Within r²SCAN+rVV10, cubic SrPtPH in P2$_1$3 is found to have a unit cell volume (16 atoms) of 271.0 Å³.

Within DFT (r2SCAN), delafossite SmCuO$_2$ is found to have a cell volume (hexagonal axes) of 197.6 Å³ and a number of atoms in the cell of 12.